First-principles data

- Ba6Ge25 clathrate: DFT (PBEsol) volume of the unit cell 3045 Å³, number of atoms in the cell 124